Calculated properties

## hexagonal CuMgBa (P-6m2)
DFT (LDA) results
conventional cell volume: 83.37 Å³
number of atoms in the cell: 3
volume per atom: 27.79 Å³

## orthorhombic InAu6Cu2 (Immm)
DFT (r2SCAN) results
conventional cell volume (18 atoms): 300.6 Å³

## trigonal AlGa5N2P4 (P3m1)
DFT (PBEsol) results
conventional cell volume: 205.5 Å³
number of formula units Z: 1

## orthorhombic AlGaN2 (Pmm2)
DFT (PBEsol) results
conventional cell volume: 131.1 Å³
number of atoms in the cell: 12

## Mg2LiGe (F-43m)
DFT (r2SCAN) results
conventional cell volume: 296.1 Å³
number of atoms in the cell: 16

## rhombohedral In5AsSb4 (R3m)
DFT (PBEsol) results
conventional cell volume (hexagonal axes): 1000 Å³
number of formula units Z: 3

## cubic SrB6 (Pm-3m)
DFT (r2SCAN) results
conventional cell volume: 73.41 Å³
number of formula units Z: 1

## orthorhombic CrAg2O4 (Pnma)
HSEsol results
conventional cell volume (28 atoms): 379.7 Å³

## rhombohedral IrBa4O6 (R-3c)
DFT (r2SCAN) results
conventional cell volume (hexagonal axes): 1150 Å³
number of atoms in the cell: 66

## SrCoAl2 (P21/m)
hybrid DFT (HSE06) results
conventional cell volume (Z = 2): 164.8 Å³

## HgSbSe2 (R-3m)
SevenNet-0 (machine-learned potential) results
conventional cell volume (hexagonal axes, Z = 3): 311.1 Å³
volume per atom: 25.92 Å³

## monoclinic SnMg6Ba2Si2 (Cm)
DFT (r2SCAN) results
conventional cell volume: 1194 Å³
number of atoms in the cell: 44
volume per atom: 27.13 Å³

## Ti2TaAl5 (P4/mmm)
DFT (PBEsol) results
conventional cell volume (Z = 1): 126.0 Å³

## ilmenite-type MnGeO3
r2SCAN+U results
conventional cell volume (hexagonal axes, Z = 6): 314.1 Å³
volume per atom: 10.47 Å³

## cubic ReWSr2O6 (Fm-3m)
CHGNet 0.3.0 (machine-learned potential) results
conventional cell volume (40 atoms): 542.4 Å³

## Pb2STe (R-3m)
PET-MAD-S 1.6 (machine-learned potential) results
conventional cell volume (hexagonal axes): 369.3 Å³
number of formula units Z: 3